At the r²SCAN level, Be on C's site next to interstitial H in C (Fd-3m) shows a binding energy for Be_C^- + H_i^+ ⇌ (Be_C–H_i)^0 (energy cost of separating the pair) of 3.67 eV and a binding energy for Be_C^- + H_i^0 ⇌ (Be_C–H_i)^- (energy cost of separating the pair) of 4.20 eV.
At the HSE06 level, Al4B6O15 (R3) shows a high-frequency dielectric constant of 2.55, an index of refraction (n) of 1.60, a birefringence magnitude of 0.061, a below-bandgap Fresnel reflectance of 0.053 and an αe of 19.9 Å³ per formula unit.
According to PBEsol, Ni2 W1 (C2/m) has a mean atomic volume of 12.1 Å3/atom.
According to r²SCAN, TaCr4Al (F-43m) has a bare intraband plasma frequency ħω_p of 3.89 eV, a lowest plasmon excitation energy of 20.68 eV, a plasmonic quality factor −ε1/ε2 at 633 nm of 0.21, a solar absorptance at zero transmittance of 35 %, a luminous transmittance T_lum for a 10 nm thin film of 12 % and a ⟨ε2^inter⟩ (800–2500 nm) of 51.
According to r²SCAN, Co1 Cr1 P3 Pd1 Sr1 (Cmcm) has a magnetic moment of 0.00 μ_B/atom.
According to r²SCAN, B1 In2 N1 Ti4 (P-3m1) has a Ti-3d N(EF) per eV per Ti atom of 0.91, an In-5s N(EF) per eV per In atom of 0.029, an In-5p N(EF) per eV per In atom of 0.14, a B-2p N(EF) per eV per B atom of 0.073 and a N-2p N(EF) per eV per N atom of 0.015.
At the r²SCAN+rVV10 level, Mn1 Ni2 S6 (C2/m) shows a Ni 3d electron count per atom (filled states) of 8.4, a mean energy of the filled nickel 3d states measured from the valence band edge of -3.35 eV, a Mn 3d electron count per atom (filled states) of 5.3, a mean energy of the filled manganese 3d states measured from the valence band edge of -3.65 eV, a S 3p electron count per atom (filled states) of 4.5 and a mean energy of the filled sulfur 3p states measured from the valence band edge of -3.57 eV.
At the r²SCAN level, Ni1 P4 Si3 (I-42m) shows a density of 3.20 g/cm³, an energy relative to competing phases of -14 meV atom⁻¹ and a cohesive energy (E_coh) of 4.32 eV per atom.
According to r²SCAN+rVV10, Ag1 Rb1 Se3 Th1 (Cmcm) (absolute temperature 300 K) has a cubic anharmonicity of the forces at classical thermal amplitudes as a percentage of the harmonic term of 23, a percent of heat-carrying phonon scattering due to four-phonon processes of 16 and a Wigner coherence term as a percentage of total κL of 6.
According to r²SCAN+rVV10, C2HCuN4O2 (P2_12_12_1) has a main component Vzz of the EFG tensor at Cu of 11.8 ×10²¹ V/m², an asymmetry parameter of the electric field gradient at Cu of 0.07, a Cu quadrupolar coupling constant CQ (absolute value) of 62.7 MHz, a max. NQR freq. (Cu) of 31.4 MHz, a main component Vzz of the EFG tensor at H of 2.89 ×10²¹ V/m² and an asymmetry parameter of the electric field gradient at H of 0.07.
According to r²SCAN+rVV10, Ca2 Cd1 Cl9 Cs3 (P-3m1) has a hole effective mass in the ab plane of 2.4 m0 and a hole effective mass along the c axis of 2.4 m0.
According to PBEsol, YRh2GeP (I4mm) has a mean atomic volume of 16.2 Å3/atom.
At the r²SCAN level, Ba1 Hf1 Ir1 (P4/nmm) shows an avg. Bader vol. (Ba) of 38.7 Å³, an avg. Bader vol. (Hf) of 15.7 Å³ and an avg. Bader vol. (Ir) of 43.0 Å³.
At the r²SCAN level, Cu1 O3 Ta1 (C2/m) (absolute temperature 300 K) shows a median group velocity vg of the heat carriers in the direction of maximum thermal conductivity of 2.2 km/s and a median heat-carrier lifetime in the most thermally conductive direction of 27 ps.
According to r²SCAN+rVV10, 1T-vanadium disulfide has a density of 3.62 g/cm³.
According to HSE06 with spin–orbit coupling, holes in Mg2 O5 W1 (Cmcm) has a Seebeck coefficient (1e+18 cm⁻³ doping, 300 K) of 589 uV/K, a Seebeck coefficient (1e+19 cm⁻³ doping, 300 K) of 392 uV/K, a Seebeck coefficient (1e+20 cm⁻³ doping, 300 K) of 205 uV/K and a Seebeck coefficient (1e+21 cm⁻³ doping, 300 K) of 74 uV/K.
According to r²SCAN with spin–orbit coupling, holes in Hf1 Pd4 Sb4 Zr2 (I-42m) (remark: The undoped crystal's own electrons and holes change the coefficient by 10 μV/K or more up to 10¹⁸ per cm³ at 600 K and up to 10¹⁹ at 900 K, and the second set's often at heavier doping and lower temperature too. Those values hang on the gap, and on giving electrons and holes the same relaxation time. HSE06 gives these bands a gap of 0.77 eV) has a Seebeck coefficient (1e+18 cm⁻³ doping, 600 K) of 648 uV/K, a Seebeck coefficient (1e+19 cm⁻³ doping, 600 K) of 484 uV/K, a Seebeck coefficient (1e+20 cm⁻³ doping, 600 K) of 292 uV/K and a Seebeck coefficient (1e+21 cm⁻³ doping, 600 K) of 120 uV/K.
At the r²SCAN level, PdB2O4 (I-42d) shows an E_f of -1.99 eV per atom.
At the r²SCAN level, Ga1 Pd2 Pt7 Sb2 (Cmmm) shows an E_f of -0.29 eV per atom.
According to r²SCAN, CuAl (P6/mmm) has a (ρλ)_max (worst transport axis) of 13.4 ×10⁻¹⁶ Ω m².
At the r²SCAN level, Ba5 Ga5 Ge1 (P-6m2) shows an avg. Bader vol. (Ba) of 30.3 Å³, an avg. Bader vol. (Ga) of 25.6 Å³ and an avg. Bader vol. (Ge) of 52.9 Å³.
According to r²SCAN+rVV10, Br6 I1 Na3 (P2_1/c) has a mean atomic volume of 30.4 Å3/atom.
According to r²SCAN+rVV10, BaCdSbH (P4/nmm) has an incompressibility of 37 GPa.
According to r²SCAN+U, Ni1 O2 Se1 (Pm) has an elastic modulus c46 of 6.5 GPa.